Computed values

## HfAlC (Pmma)
r²SCAN results
cell volume V (78 atoms): 1064 Å³

## SnGe₂Se₆ (C2/c)
PET-MAD-S 1.6+D3(BJ) (machine-learned potential) results
cell volume V (36 atoms): 1006 Å³

## Pb2ZnF6 (P21/c)
HSE06 results
cell volume V: 268.6 Å³
number of atoms in the cell: 18
volume per atom: 14.92 Å³

## Cd₂Zr₂P₃Cl₃ (C2/m)
SevenNet-0+D3(BJ) (machine-learned potential) results
cell volume V (20 atoms): 433.1 Å³
volume per atom: 21.65 Å³

## ordered HgS₀.₅Te₀.₅ (P3m1)
r²SCAN results
cell volume V: 367.5 Å³
number of atoms in the cell: 12

## CrCu2ScN (P4/mmm)
rev-vdW-DF2 results
cell volume V (Z = 1): 63.07 Å³

## Fe2Pd8Pt (C2/m)
r²SCAN results
cell volume V (22 atoms): 322.0 Å³
volume per atom: 14.63 Å³

## KLaHfO₄ (P4/nmm)
MACE-MPA-0 (machine-learned potential) results
cell volume V: 226.3 Å³
number of atoms in the cell: 14